DFT results

YAlB4 [Pbam] was studied in DFT-r2SCAN, where its electronic density of states at the Fermi level N(EF) equals 0.12 per eV per atom.
Within DFT-r2SCAN, Nb1 Pd4 Pt4 [I4/mmm] is found to have an electronic density of states at the Fermi level N(EF) of 0.95 per eV per atom.
Al1 Ir1 Sc2 [P4/mmm] was studied in DFT-r2SCAN, where its electronic density of states at the Fermi level N(EF) equals 0.51 per eV per atom.
Within DFT-r2SCAN, Cr8 N1 [P4_2/mnm] is found to have an electronic density of states at the Fermi level N(EF) of 0.47 per eV per atom.
Au4 Ba3 Ga4 [Immm] was studied in DFT-r2SCAN, where its electronic density of states at the Fermi level N(EF) equals 0.62 per eV per atom.
Within DFT-r2SCAN, C1 N1 Ti4 Zn2 [P-3m1] is found to have an electronic density of states at the Fermi level N(EF) of 0.51 per eV per atom.
Within DFT-r2SCAN, Co2 Pt1 Si2 [P4/mbm] is found to have an electronic density of states at the Fermi level N(EF) of 0.43 per eV per atom.
V5Al8 [Fmm2] was studied in DFT-r2SCAN, where its electronic density of states at the Fermi level N(EF) equals 0.23 per eV per atom.